| formula | symmetry | theory | reflectivity (450 nm) [%] | reflectivity (550 nm) [%] | reflectivity (633 nm) [%] | reflectivity (650 nm) [%] |
|---|---|---|---|---|---|---|
| Ta2NiTe5 | Cmcm | r2SCAN+rVV10 | 39 | 41 | 40 | 40 |
| tetragonal CaY₂Ga₉ | P4/mmm | r2SCAN meta-GGA | 75 | 76 | 75 | 75 |
| rhombohedral Mg₂CuAu₄In | R3̄m | r2SCAN meta-GGA | 76 | 79 | 73 | 73 |
| Sc2PtAg | P4/mmm | r2SCAN meta-GGA | 23 | 41 | 54 | 56 |
| Nb4SnC2P | P-6m2 | r2SCAN meta-GGA | 48 | 51 | 50 | 51 |
| ScCo8 | I4/mmm | r2SCAN meta-GGA | 57 | 58 | 61 | 62 |
| tetragonal ZrPd₅Al | P4/mmm | r2SCAN meta-GGA | 64 | 60 | 57 | 56 |
| Sr2CaRh4Sn3 | P-4m2 | r2SCAN meta-GGA | 49 | 50 | 51 | 51 |
| BaCu2Se3 | P21/m | r2SCAN meta-GGA | 25 | 30 | 32 | 32 |
| CaAgZn4 | F-43m | r2SCAN meta-GGA | 67 | 70 | 72 | 71 |
| tetragonal LaAg₂GaGe | P4/nmm | r2SCAN meta-GGA | 47 | 50 | 50 | 51 |
| tetragonal CaCuBi₂ | P4/nmm | r2SCAN+rVV10 | 40 | 33 | 56 | 59 |
| orthorhombic CaLaPtGa | Amm2 | r2SCAN meta-GGA | 44 | 49 | 59 | 61 |
| rhombohedral AuHg₃Br | R3̄m | r2SCAN+rVV10 | 47 | 38 | 37 | 37 |
| Y5ZrRu6 | Immm | r2SCAN meta-GGA | 36 | 44 | 49 | 49 |
| tetragonal SrCu₄Sn₂ | I4/mcm | r2SCAN meta-GGA | 53 | 51 | 50 | 49 |